DFT results

| Compound | Symmetry | Functional | Result |
|---|---|---|---|
| Mo₇Ta | P4/mmm, #123 | PBEsol | unit cell volume 124.6 Å³; number of atoms in the cell 8 |
| Nb | - | vdW-DF-cx | unit cell volume 35.15 Å³; number of atoms in the cell 2 |
| Ni₂La₃N₃P₂ | I4/mmm, #139 | HISS | unit cell volume 304.2 Å³; number of atoms in the cell 20 |
| Ga₂Te₅ | I4/m, #87 | PBEsol | unit cell volume (14 atoms) 421.9 Å³ |
| Co2HfV2 | I4/mmm | PBE | unit cell volume 146.4 Å³; number of atoms in the cell 10 |
| InAlGa2O6 | Cm | HSE06 | unit cell volume 221.0 Å³; number of atoms in the cell 20; volume per atom 11.05 Å³ |
| In₂Pd₄Ti₃HfSb₂ | C2, #5 | HSE06 | unit cell volume 476.1 Å³; number of formula units Z 2 |
| Ir | - | r2SCAN | unit cell volume 56.85 Å³; number of atoms in the cell 4 |
| TiNb₂HfC₄ | C2/m, #12 | LDA | unit cell volume (16 atoms) 174.3 Å³ |
| 19H-SiC | P3m1 | SevenNet-l3i5+D3(BJ) (machine-learned potential) | unit cell volume 390.2 Å³; number of formula units Z 19 |
| CaSrF₄ | Imma, #74 | LDA | unit cell volume 669.6 Å³; number of formula units Z 8 |
| polar orthorhombic HfO₂ | Pca2₁, #29 | PBEsol | unit cell volume (12 atoms) 132.7 Å³ |
| InZnSbTe | R3m, #160 | HSE06+D3 | unit cell volume (hexagonal axes) 367.9 Å³; number of formula units Z 3 |
| TaPb2 | P6222 | PET-MAD-S 1.6 (machine-learned potential) | unit cell volume (Z = 3) 207.9 Å³ |
| AuPtSb₂ | P3̄m1, #164 | PBEsol | unit cell volume (4 atoms) 87.90 Å³ |
| CuTeCl | Cmcm, #63 | r2SCAN | unit cell volume 309.6 Å³; number of formula units Z 4 |